Crystal & Symmetry & Method & Result \\
\hline
Cs$_2$TlGaCl$_6$ & Fm$\bar{3}$m, No. 225 & r2SCAN+rVV10 & unit cell volume 1226 Å³; number of formula units Z 4 \\
Sc$_3$ZnO & Pm$\bar{3}$m, No. 221 & r2SCAN+D3(BJ) & unit cell volume 80.72 Å³; number of formula units Z 1 \\
PbSc$_2$ZrO$_6$ & R32, No. 155 & DFT (PBEsol) & unit cell volume (hexagonal axes, 30 atoms) 380.0 Å³; volume per atom 12.67 Å³ \\
Ag₂UCl₆ & P321, trigonal & r2SCAN+rVV10 & volume of the conventional unit cell 196.7 Å³; number of formula units Z 1 \\
NiBTe$_3$ & P$\bar{3}$1c, No. 163 & r2SCAN+rVV10 & conventional cell volume 434.8 Å³; number of formula units Z 4; volume per atom 21.74 Å³ \\
CuAl4 & P4/mcc & DFT (PBE) & unit-cell volume 163.9 Å³; number of formula units Z 2 \\
Ge$_2$TeS$_6$ & C2, No. 5 & r2SCAN+rVV10 & unit-cell volume (Z = 4) 897.5 Å³ \\
Ce$_2$O$_2$S & P$\bar{3}$m1, No. 164 & hybrid DFT (HSE06) & volume of the unit cell (Z = 1) 95.06 Å³ \\
NiNb$_2$O$_6$ & P$\bar{4}$2$_1$m, No. 113 & hybrid DFT (HSE06) & volume of the conventional unit cell 203.5 Å³; number of atoms in the cell 18; volume per atom 11.31 Å³ \\
IrAl$_3$ & P6$_3$/mmc, No. 194 & hybrid DFT (HSE06) & conventional cell volume 121.7 Å³; number of atoms in the cell 8 \\
VMnFe4 & P-6m2 & MACE-MPA-0 (machine-learned potential) & cell volume (Z = 2) 143.6 Å³; volume per atom 11.96 Å³ \\
ordered In$_{0.6}$Ga$_{0.4}$P & I$\bar{4}$m2, No. 119 & GFN1-xTB (tight binding) & cell volume 490.2 Å³; number of atoms in the cell 20; volume per atom 24.51 Å³ \\